Calculated properties

## SnGe2CSi8 in P1, no. 1
r2SCAN results
conventional cell volume (12 atoms): 234.1 Å³

## Cs2Rh3Pb5 in R-3m, no. 166
PBE results
conventional cell volume (hexagonal axes): 967.8 Å³
number of atoms in the cell: 30

## Na3HClF in C2/m, no. 12
PBEsol results
conventional cell volume (24 atoms): 395.1 Å³

## α-Gd2NCl3
PBE+U results
conventional cell volume: 553.9 Å³
number of formula units Z: 4
volume per atom: 23.08 Å³

## YPt2CdP in P4/nmm, no. 129
SevenNet-0 (machine-learned potential) results
remark: doubtful: it relaxed to a cell whose proportions differ from the given one's by over 8%
conventional cell volume (Z = 2): 199.6 Å³

## InN
PET-OMat-S (machine-learned potential) results
conventional cell volume: 64.35 Å³
number of atoms in the cell: 4

## Ag3BiO4 in Aem2
PBEsol results
conventional cell volume (32 atoms): 457.2 Å³

## Ir2Tl5 in C2/c, no. 15
PBEsol results
conventional cell volume: 638.8 Å³
number of formula units Z: 4

## Li3Cr3TiO8 in R-3m, no. 166
r2SCAN results
conventional cell volume (hexagonal axes, Z = 3): 425.2 Å³

## GaAlInH9 in P3m1, no. 156
PET-MAD-S 1.6 (machine-learned potential) results
conventional cell volume (12 atoms): 136.2 Å³

## Ba5Y3S8 in R-3m
r2SCAN results
conventional cell volume (hexagonal axes): 1324 Å³
number of atoms in the cell: 48

## ZrAgSn in I4mm, no. 107
HSE06 results
conventional cell volume (6 atoms): 126.0 Å³

## Pb3Sn3S4Se2 in P3m1, no. 156
r2SCAN results
conventional cell volume (Z = 1): 317.6 Å³
volume per atom: 26.46 Å³

## Zr2TiC3 in Immm
r2SCAN results
conventional cell volume (Z = 2): 145.8 Å³
volume per atom: 12.15 Å³

## Ag2HgSiSe2S2 in C2, no. 5
r2SCAN results
conventional cell volume: 382.4 Å³
number of formula units Z: 2
volume per atom: 23.90 Å³

## Sc2Ag in I4/mmm, no. 139
TPSS results
conventional cell volume (6 atoms): 129.3 Å³